With r2SCAN+rVV10, we obtain for Fm-3m Li2S(110) on R-3m LaCuO2(01-12) an ideal work of separation of 0.610 J/m^2, a shortest interatomic distance across the interface of 1.90 Å and an interface dipole (ID) of 0.198 eV.